DFT results

orthorhombic VCoB₂ (space group #62) was studied in r2SCAN meta-GGA, where its resistivity times mean free path along worst axis equals 27.0 ×10⁻¹⁶ Ω m².
tetragonal Y₂Ni₄RhGe₃ (space group #115) was studied in r2SCAN meta-GGA, where its resistivity times mean free path along worst axis equals 25.3 ×10⁻¹⁶ Ω m².
rhombohedral Sr₂IrZn (space group #160) was studied in r²SCAN+rVV10, where its resistivity times mean free path along worst axis equals 16.9 ×10⁻¹⁶ Ω m².
Within r2SCAN meta-GGA, monoclinic ordered FeSb₁.₅As₀.₅ (space group #6) is found to have a resistivity times mean free path along worst axis of 73.9 ×10⁻¹⁶ Ω m² and a spin polarisation of current of 11 %.
Within r2SCAN meta-GGA, rhombohedral La₃MgRh₈ (space group #160) is found to have a resistivity times mean free path along worst axis of 20.9 ×10⁻¹⁶ Ω m².
tetragonal CaRh₂GaSi (space group #129) was studied in r2SCAN meta-GGA, where its resistivity times mean free path along worst axis equals 23.1 ×10⁻¹⁶ Ω m².
Within r2SCAN meta-GGA, rhombohedral Ti₂Cu₂AuZn₂ (space group #166) is found to have a resistivity times mean free path along worst axis of 32.3 ×10⁻¹⁶ Ω m².
Ti2IrPdCu2Al2 (space group P-4m2) was studied in r2SCAN meta-GGA, where its resistivity times mean free path along worst axis equals 16.2 ×10⁻¹⁶ Ω m².
La6IrPd3 (space group P21/c) was studied in r2SCAN meta-GGA, where its resistivity times mean free path along worst axis equals 42.2 ×10⁻¹⁶ Ω m².
tetragonal ordered Zr₀.₂₅Ti₀.₇₅Pd₃ (space group #123) was studied in r2SCAN meta-GGA, where its resistivity times mean free path along worst axis equals 50.0 ×10⁻¹⁶ Ω m².
tetragonal LuNi₂Si₂ (space group #139) was studied in r2SCAN meta-GGA, where its resistivity times mean free path along worst axis equals 11.5 ×10⁻¹⁶ Ω m².
Within r2SCAN meta-GGA, rhombohedral Sc₂Co₃Cu (space group #166) is found to have a resistivity times mean free path along worst axis of 14.3 ×10⁻¹⁶ Ω m² and a spin polarisation of current of 37 %.
Within r2SCAN meta-GGA, Sc6Mg5Ag (space group Cmmm) is found to have a resistivity times mean free path along worst axis of 23.8 ×10⁻¹⁶ Ω m².
tetragonal BaNi₂P₂ (space group #139) was studied in r2SCAN meta-GGA, where its resistivity times mean free path along worst axis equals 27.1 ×10⁻¹⁶ Ω m².
tetragonal ErFe₂Ge₂ (space group #139) was studied in r2SCAN meta-GGA, where its resistivity times mean free path along worst axis equals 20.5 ×10⁻¹⁶ Ω m² and its spin polarisation of current equals 65 %.
rhombohedral SrMgRhZn (space group #160) was studied in r2SCAN meta-GGA, where its resistivity times mean free path along worst axis equals 32.0 ×10⁻¹⁶ Ω m².
Ba3PtIn2 (space group C2/c) was studied in r2SCAN meta-GGA, where its resistivity times mean free path along worst axis equals 82.0 ×10⁻¹⁶ Ω m².
tetragonal AuZn₈ (space group #139) was studied in r2SCAN meta-GGA, where its resistivity times mean free path along worst axis equals 8.77 ×10⁻¹⁶ Ω m².
rhombohedral Au₆Zn₈Sn (space group #148) was studied in r2SCAN meta-GGA, where its resistivity times mean free path along worst axis equals 19.3 ×10⁻¹⁶ Ω m².
Within r2SCAN meta-GGA, Y2Ta2C3 (space group C2/m) is found to have a resistivity times mean free path along worst axis of 44.9 ×10⁻¹⁶ Ω m².
tetragonal SrSn₃ (space group #99) was studied in r2SCAN meta-GGA, where its resistivity times mean free path along worst axis equals 67.2 ×10⁻¹⁶ Ω m².
rhombohedral ordered ScSb₀.₅P₀.₅ (space group #166) was studied in r2SCAN meta-GGA, where its resistivity times mean free path along worst axis equals 44.1 ×10⁻¹⁶ Ω m².
TiCuSi2 (space group P4/nmm) was studied in r2SCAN meta-GGA, where its resistivity times mean free path along worst axis equals 16.0 ×10⁻¹⁶ Ω m².
Within r2SCAN meta-GGA, rhombohedral Ba₆Sr₈Ir (space group #148) is found to have a resistivity times mean free path along worst axis of 64.8 ×10⁻¹⁶ Ω m² and a spin polarisation of current of 12 %.
tetragonal TiMnCo₂Rh₂Al₂ (space group #115) was studied in r2SCAN meta-GGA, where its resistivity times mean free path along worst axis equals 76.2 ×10⁻¹⁶ Ω m² and its spin polarisation of current equals 98 %.
rhombohedral SrMg₂ZnIn₄ (space group #166) was studied in r2SCAN meta-GGA, where its resistivity times mean free path along worst axis equals 31.6 ×10⁻¹⁶ Ω m².
tetragonal LaAuGe₃ (space group #107) was studied in r2SCAN meta-GGA, where its resistivity times mean free path along worst axis equals 37.5 ×10⁻¹⁶ Ω m².
CaCuGe (space group Pnma) was studied in r2SCAN meta-GGA, where its resistivity times mean free path along worst axis equals 82.0 ×10⁻¹⁶ Ω m².
Within r2SCAN meta-GGA, rhombohedral BaPdPt₂In₄ (space group #166) is found to have a resistivity times mean free path along worst axis of 59.1 ×10⁻¹⁶ Ω m².
monoclinic Tl₂ScPaSe₄ (space group #10) was studied in r²SCAN+rVV10, where its resistivity times mean free path along worst axis equals 103 ×10⁻¹⁶ Ω m² and its spin polarisation of current equals 76 %.
tetragonal ZrTa₂Nb (space group #123) was studied in r2SCAN meta-GGA, where its resistivity times mean free path along worst axis equals 8.77 ×10⁻¹⁶ Ω m².
Ba2Pt6GeB (space group R-3m) was studied in r2SCAN meta-GGA, where its resistivity times mean free path along worst axis equals 102 ×10⁻¹⁶ Ω m².